[PET-OMAD-S (machine-learned potential)] TaNb14Sn (P4/mmm), neutral Nb vacancy (site 1 of 5), 32-atom cell, from the pure elements: defect formation energy = 2.66 eV
[DFT-HSE06] scandium indium aluminum nitride ScInAlN₃ (P2/m, monoclinic), point defect V_N⁰ (next to 1 Al, 3 In and 2 Sc), vs. pure elements, 48 atoms/cell (remark: doubtful: it includes the strain energy of another functional's geometry): defect formation energy = 2.91 eV
[DFT-HSE06] BaCdOPo (P6₃mc, hexagonal), point defect V_O⁰, vs. pure elements, 32 atoms/cell (remark: doubtful: it includes the strain energy of another functional's geometry): defect formation energy = 3.42 eV
[DFT-r2SCAN] Ag2CdGeTe4 (I-4), neutral Ag vacancy, Ag-rich: defect formation energy = 0.42 eV
[DFT-PBEsol] Zr₂TiGeO₈ (Cmm2, orthorhombic), point defect V_Zr⁰ (site 2 of 2), vs. pure elements, 24 atoms/cell: defect formation energy = 15.67 eV
[DFT-r2SCAN] orthorhombic-I hafnia, point defect V_Hf⁰, Hf-rich regime: defect formation energy = 16.19 eV
[DFT-r2SCAN] Lu₂GeSiO₇ (Cm, monoclinic), point defect V_O⁰ (site 3 of 5), vs. pure elements, 33 atoms/cell: defect formation energy = 4.55 eV
[PET-MAD-S 1.6 (machine-learned potential)] La-Cu-Zn-In compound La₂Cu₄Zn₃In (P4̄m2, tetragonal), point defect V_Cu⁰ (site 2 of 3), vs. pure elements, 30 atoms/cell: defect formation energy = 0.52 eV
[DFT-r2SCAN] Ti-Ni-Al compound TiNiAl₂ (P4/mmm, tetragonal), point defect V_Al⁰, vs. pure elements, 32 atoms/cell: defect formation energy = 3.14 eV
[DFT-PBEsol] Mg-Zn-Al compound Mg₆ZnAl (P6̄m2, hexagonal), point defect Al_Zn⁰, vs. pure elements, 48 atoms/cell: defect formation energy = 0.17 eV
[WC] indium gallium aluminum antimonide InGa₆AlSb₈ (P1, triclinic), point defect V_Ga⁰ (site 5 of 6), vs. pure elements, 32 atoms/cell (remark: doubtful: it includes the strain energy of another functional's geometry): defect formation energy = 2.00 eV
[DFT-HSE06] CdHgSeTe (P3m1, trigonal), point defect Cuᵢ⁰, vs. pure elements, 48 atoms/cell (remark: doubtful: it includes the strain energy of another functional's geometry): defect formation energy = 1.05 eV
[DFT-HSE06] hafnium titanium oxide HfTi₃O₈ (Immm, orthorhombic), point defect V_O⁰ (site 2 of 3), vs. pure elements, 36 atoms/cell (remark: doubtful: it includes the strain energy of another functional's geometry): defect formation energy = 5.48 eV
[BEEF-vdW] Al₂BiSbO₈ (Cmmm, orthorhombic), point defect Sb_Al⁰, vs. pure elements, 24 atoms/cell: defect formation energy = 4.63 eV
[DFT-r2SCAN] yttrium zinc nitride Y₃ZnN (Pnma, orthorhombic), point defect V_Y⁰, 8d site (0.24, 0.04, 0.74), Y-rich conditions: defect formation energy = 2.68 eV
[SCAN+rVV10] Ca2RhPt3Si4 (P-4m2), neutral Pt vacancy (4-fold site), 40-atom cell, from the pure elements (remark: doubtful: it includes the strain energy of another functional's geometry): defect formation energy = 3.42 eV
[r²SCAN+rVV10] CGT (R3̄, rhombohedral), point defect V_Ge⁰, Ge-rich regime: defect formation energy = 1.48 eV
[DFT-r2SCAN] strontium hexaboride (Pm3̄m, cubic), point defect V_B⁰, B-rich regime: defect formation energy = 4.99 eV
[DFT-r2SCAN] In2Ga2P3As (Pm), neutral As-on-P antisite (site 2 of 6), 32-atom cell, from the pure elements: defect formation energy = 0.02 eV
[DFT-r2SCAN] nickel palladium silicide Ni₃PdSi₄ (P2₁/m, monoclinic), point defect V_Si⁰, Wyckoff 2e, x = 0.2, y = 0.25, z = 0.04, silicon-rich growth conditions: defect formation energy = 1.19 eV
[DFT-r2SCAN] Mg₂PN₃ (Cmc2₁, orthorhombic), point defect V_P⁰, P-rich regime: defect formation energy = 9.37 eV
[DFT-PBEsol] indium gallium aluminum oxide In₂GaAlO₆ (P1, triclinic), point defect Oᵢ⁰, vs. pure elements, 30 atoms/cell (remark: doubtful: it relaxed to a cell whose proportions differ from the given one's by over 8%): defect formation energy = 1.25 eV
[MACE-MPA-0 (machine-learned potential)] Hf-Fe compound HfFe₅ (F4̄3m, cubic), point defect Hf_Fe⁰ (16-fold site), supercell of 24 atoms, under iron-rich conditions: defect formation energy = -0.13 eV
[DFT-PBEsol] Y-Ga-Al compound Y₈GaAl₂ (P1̄, triclinic), point defect Yᵢ⁰, vs. pure elements, 33 atoms/cell: defect formation energy = 1.63 eV
[DFT-r2SCAN] calcium aluminum nitride Ca₄Al₂N (Cmmm, orthorhombic), point defect V_N⁰, N-rich regime: defect formation energy = 3.17 eV
[DFT (LDA)] Al₆BP₇ (R3m, rhombohedral), point defect V_Al⁰ (site 5 of 6), vs. pure elements, 56 atoms/cell (remark: doubtful: it includes the strain energy of another functional's geometry): defect formation energy = 4.90 eV
[DFT-PBEsol] Ta-Cu-Zn compound TaCu₃Zn₂ (P4/mmm, tetragonal), point defect Hᵢ⁰, vs. pure elements, 24 atoms/cell (remark: doubtful): defect formation energy = -0.22 eV
[DFT-r2SCAN] RhPO4 (Imma), neutral Rh vacancy, site 8g at 0.25 0.13 0.25, Rh-rich: defect formation energy = 4.27 eV
[DFT-r2SCAN] Ir-Rh-Ga compound Ir₂RhGa₄ (I4/mmm, tetragonal), point defect Rh_Ir⁰, vs. pure elements, 28 atoms/cell: defect formation energy = -0.54 eV
[SOGGA] InGa5Al2Sb8 (P1), neutral In-on-Al antisite (site 1 of 2), 32-atom cell, from the pure elements (remark: doubtful: it includes the strain energy of another functional's geometry): defect formation energy = 0.08 eV
[MACE-MPA-0 (machine-learned potential)] Au-Ag-In compound Au₂Ag₂In (R3m, rhombohedral), point defect Au_Ag⁰ (next to 9 Ag and 3 Au), vs. pure elements, 35 atoms/cell: defect formation energy = -0.08 eV
[DFT-PBEsol] Ti-V-W compound Ti₂V₂W₃ (R3̄m, rhombohedral), point defect Vac_Ti⁰, vs. pure elements, 28 atoms/cell: defect formation energy = 3.09 eV